First-principles data

PBEsol+DMFT gives the (11-20) surface of MoRu2Co (P-6m2) (4.0 Å film) a Sommerfeld parameter γ of 53.64 mJ/(mol K²).